DFT results

We ran r²SCAN on YGe3 in Cmcm and found that its unit cell volume (16 atoms) is 331.2 Å³. We ran r²SCAN on wurtzite InN in P63mc and found that its unit cell volume (Z = 2) is 62.56 Å³.